Computed values

formula, space group, case, method, result
Zn3P2O8, P-1, -1.5% uniaxial strain along [010], PBEsol, reciprocal of the direction-averaged inverse hole effective mass 1.725 mₑ; total energy per atom referenced to zero strain 0.537 meV atom⁻¹; stress along the uniaxial loading direction (positive for tension) -1.020 GPa
TlVO3, Pbcm, electrons, HSE06+SOC, Seebeck coefficient α for a doping density of 1e+18/cm³ at 900 K -826 μV/K; Seebeck coefficient α for a doping density of 1e+19/cm³ at 900 K -628 μV/K; Seebeck coefficient α for a doping density of 1e+20/cm³ at 900 K -430 μV/K; Seebeck coefficient α for a doping density of 1e+21/cm³ at 900 K -232 μV/K